ScNbPd14 [P4/mmm], Cd substituting for Pd (site 2 of 5), 1 in 28 by r2SCAN meta-GGA → substitutional energy -1.2 eV
YB2C [Pbam], substitutional S on the B site (next to 1 B and 2 C), 1 out of 16 by BEEF-vdW (remark: doubtful: it includes the strain energy of another functional's geometry) → substitutional energy 2.7 eV